At the r2SCAN level, YScSb2 [R-3m] shows a lowest optical phonon at the zone centre (negative if imaginary) of 119.4 cm⁻¹, a mean linear thermal expansion coefficient at 300 K of 10.32 10⁻⁶/K, a thermal expansion coefficient across the c axis at 300 K of 10.52 10⁻⁶/K, a thermal expansion coefficient along the c axis at 300 K of 9.924 10⁻⁶/K, a mean Grüneisen parameter at 300 K of 1.428 and a heat capacity at constant pressure at 300 K of 97.52 J/(mol K).
According to r2SCAN, Y3IrPt2In2Sn [Amm2] has an energy above hull of 1 meV/atom, a cohesive energy of 5.38 eV/atom, a states at Fermi level of 0.69 per eV per atom, an unenhanced Sommerfeld coefficient of 14.67 mJ/(mol K²), a density of 10.27 g/cm³ and a formation energy with spin-orbit coupling of -1.044 eV/atom.
According to PBEsol+DMFT, Co3Cu [P4/mmm] has an electronic heat capacity coefficient γ of 48.20 mJ/(mol K²).
At the r2SCAN level, Mn2GeS4 [Fd-3m] shows an energy above hull of 74 meV/atom, a cohesive energy of 3.90 eV/atom, a states at Fermi level of 0.06 per eV per atom, an unenhanced Sommerfeld coefficient of 1.05 mJ/(mol K²) and a density of 3.80 g/cm³. Measurements on Mn2GeS4 (olivine, Pnma) find a density of 3.59 g/cm³ (X-ray density).
At the r2SCAN level, YPd5P2 [Immm] shows an energy above hull of 65 meV/atom, a cohesive energy of 4.71 eV/atom, a states at Fermi level of 0.50 per eV per atom, an unenhanced Sommerfeld coefficient of 9.44 mJ/(mol K²) and a density of 8.74 g/cm³.
At the PBEsol+DMFT level, tetragonal MoB (-4.5% axial strain in the [001] direction) shows an electronic heat capacity coefficient γ of 1.740 mJ/(mol K²). Experiment gives unstrained MoB (phase not stated) a Sommerfeld coefficient of 2.32 mJ/(mol K²).
At the r2SCAN level, CoGaGe2 [Cmcm] shows an energy above hull of 167 meV/atom, a cohesive energy of 3.77 eV/atom, a states at Fermi level of 0.32 per eV per atom, an unenhanced Sommerfeld coefficient of 3.04 mJ/(mol K²) and a density of 7.65 g/cm³.
At the PBEsol+DMFT level, La3Rh2NiSn3 [P-62m] shows an electronic heat capacity coefficient γ of 15.210 mJ/(mol K²).
At the r2SCAN level, Bi2CuPtO6 [P21/c] shows an isochoric heat capacity (50 K) of 46 J/(mol K), an isochoric heat capacity (100 K) of 96 J/(mol K), an isochoric heat capacity (200 K) of 167 J/(mol K), an isochoric heat capacity (298 K) of 202 J/(mol K), an isochoric heat capacity (600 K) of 235 J/(mol K) and an isochoric heat capacity (1000 K) of 244 J/(mol K).
According to r2SCAN+U, Mn3Sb(PO4)6 [R3] has an energy above hull of 42 meV/atom, a states at Fermi level of 0.34 per eV per atom, an unenhanced Sommerfeld coefficient of 26.9 mJ/(mol K²), a density of 3.44 g/cm³ and a formation energy with spin-orbit coupling of -2.114 eV/atom.
At the r2SCAN level, Cu3Zn2 [R-3m] shows an energy above hull of 49 meV/atom, a cohesive energy of 2.97 eV/atom, a states at Fermi level of 0.27 per eV per atom, an unenhanced Sommerfeld coefficient of 3.25 mJ/(mol K²) and a density of 8.68 g/cm³.
At the r2SCAN level, MgHg3Te4 [P-43m] shows a mean Grüneisen parameter at 300 K of 0.640, a heat capacity at constant pressure at 300 K of 194.80 J/(mol K) and an entropy at 298.15 K of 401.12 J/(mol K).
According to r2SCAN, MoIr3 [P63/mmc] has an isochoric heat capacity (50 K) of 23.6 J/(mol K), an isochoric heat capacity (100 K) of 63.6 J/(mol K), an isochoric heat capacity (200 K) of 88.4 J/(mol K), an isochoric heat capacity (298 K) of 94.4 J/(mol K), an isochoric heat capacity (600 K) of 98.4 J/(mol K) and an isochoric heat capacity (1000 K) of 99.2 J/(mol K).
At the r2SCAN level, TiCoNiSn [F-43m] shows an energy above hull of 82 meV/atom, a cohesive energy of 4.68 eV/atom, a states at Fermi level of 0.51 per eV per atom, an unenhanced Sommerfeld coefficient of 4.80 mJ/(mol K²), a density of 8.39 g/cm³ and a formation energy with spin-orbit coupling of -0.352 eV/atom.
According to PBEsol, CaRuO3 [Cmcm] (remark: doubtful: a missing or small moment may come from starting with too little spin, or none) has a mean linear thermal expansion coefficient at 300 K of 8.732 10⁻⁶/K, a mean Grüneisen parameter at 300 K of 1.492, a heat capacity at constant pressure at 300 K of 102.15 J/(mol K) and an entropy at 298.15 K of 96.00 J/(mol K).
At the r2SCAN+rVV10 level, La8As4Se3 [C2/m] shows an energy above hull of 44 meV/atom, a cohesive energy of 5.51 eV/atom, a states at Fermi level of 0.50 per eV per atom, an unenhanced Sommerfeld coefficient of 17.7 mJ/(mol K²) and a density of 6.00 g/cm³.
According to r2SCAN, Ta4Pt5Zn [P4/mmm] has an energy above hull of 0.0 meV/atom, a cohesive energy of 6.86 eV/atom, a states at Fermi level of 0.37 per eV per atom, an unenhanced Sommerfeld coefficient of 8.7 mJ/(mol K²), a density of 18.61 g/cm³ and a formation energy with spin-orbit coupling of -0.685 eV/atom.
At the r2SCAN level, LaAu [Cmcm] shows an energy above hull of 0.0 meV/atom, a cohesive energy of 4.58 eV/atom, a states at Fermi level of 0.63 per eV per atom, an unenhanced Sommerfeld coefficient of 2.98 mJ/(mol K²), a density of 10.06 g/cm³ and a formation energy with spin-orbit coupling of -0.929 eV/atom.
According to PET-OMat, harmonic, on a structure that the potential relaxed and DFT didn't, ZnCr2ZrSe6 [Pmc21] has a ratio of the lowest phonon gap's upper edge to its lower (1 if there is no gap) by a learned potential of 1, a zero-point energy by a learned potential of 29.4 meV per atom and a vibrational entropy at 298 K by a learned potential of 349 J/(mol K).
At the r2SCAN+rVV10 level, TaTe2Br2 [C2/m] shows an energy above hull of 87 meV/atom, a cohesive energy of 3.85 eV/atom, a states at Fermi level of 0.11 per eV per atom, an unenhanced Sommerfeld coefficient of 1.35 mJ/(mol K²), a density of 6.80 g/cm³ and a formation energy with spin-orbit coupling of -0.580 eV/atom.
At the r2SCAN+U level, MnAl2TeO8 [Cmmm] shows a vibrational entropy (50 K) of 2 J/(mol K), a vibrational entropy (100 K) of 20 J/(mol K), a vibrational entropy (200 K) of 83 J/(mol K), a vibrational entropy (298 K) of 151 J/(mol K), a vibrational entropy (600 K) of 317 J/(mol K) and a vibrational entropy (1000 K) of 460 J/(mol K).
According to r2SCAN, GaN [P42/mnm] has an isochoric heat capacity (50 K) of 4.0 J/(mol K), an isochoric heat capacity (100 K) of 13.2 J/(mol K), an isochoric heat capacity (200 K) of 26.6 J/(mol K), an isochoric heat capacity (298 K) of 35.2 J/(mol K), an isochoric heat capacity (600 K) of 45.2 J/(mol K) and an isochoric heat capacity (1000 K) of 48.0 J/(mol K). In the lab, GaN (P63mc) shows a heat capacity of 35.4 J/(mol K) (single crystal, 298 K, DSC).
At the PET-MAD, by thermodynamic integration level, CaCu2P2 [I4/mmm] shows a melting point by a universal potential of 1354 K, a heat of fusion by a universal potential of 105.5 kJ/mol and a change of volume on melting by a universal potential of 14.0 %.
According to r2SCAN, Ni3Sb with Ag on 4 of 18 Ni sites and Zn on 1 of 6 Sb sites (remark: it fails the test of stability) has a volume change on forming from the elements of -15.4 %, a heat of formation of 0.00598 eV/atom and an energy above competing phases of 0.13 eV/atom.